| crystal | symmetry | method | volume [Å^3/atom] |
|---|---|---|---|
| Al3PO7 | R3m, rhombohedral | r2SCAN+D4 | 10.1 |
| MgPt4PdSb | P4/mmm, tetragonal | r2SCAN+SOC | 16.9 |